trigonal Ga7Li5Pd4Zn2 (P-3m1) by r²SCAN -> cell volume V (18 atoms) 254.7 Å³
monoclinic F34Fe7Sn7 (C2/m) by MACE-MPA-0 (machine-learned potential) (remark: not the ground state) -> unit cell volume 1467 Å³, number of atoms in the cell 96
monoclinic Ag2Au4Cd3 (C2/m) by HSE12s -> unit cell volume (Z = 2) 339.6 Å³, volume per atom 18.86 Å³
orthorhombic Cs2CuNbSe4 (Fddd) by r2SCANh -> unit cell volume 2204 Å³, number of formula units Z 8